r2SCAN+rVV10 gives BaY2PdSe4 in Cmcm, no. 63 an energy above the ground-state hull of 50 meV per atom, an energy of cohesion of 5.25 eV/atom and a theoretical density of 5.96 g/cm³. revPBE predicts that cubic BAs in F-43m has a ΔHf of 0.0 eV/atom. r2SCAN with spin–orbit coupling predicts that electrons in La2MgPdO6 in P21/c, no. 14 has a maximum power factor divided by relaxation time at room temperature of 15 ×10¹⁰ W/(m K² s), a maximum power factor divided by relaxation time at 600 K of 29 ×10¹⁰ W/(m K² s) and a maximum power factor divided by relaxation time at 900 K of 33 ×10¹⁰ W/(m K² s). r2SCAN gives Ag6Ga3Al2 in R-3m, no. 166 (remark: metallic, and in good metals electrons carry most of the heat) a Pugh's ratio B/G of 5.41, a longitudinal speed of sound of 3.77 km/s, a transverse wave speed cT of 1.45 km/s, a mean sound speed of 1.65 km/s, a TD of 192 K and a theoretical minimum κL of 0.57 W m-1 K-1.